We ran r2SCAN meta-GGA on Ru2PdAl3 (space group No. 123) and found that its shear elastic modulus is 110 GPa, its modulus of elasticity is 279 GPa, its Poisson ratio is 0.27, its ρ_calc is 7.96 g/cm3, its modulus of hydrostatic compression is 200 GPa and its elastic anisotropy (universal index) is 0.05.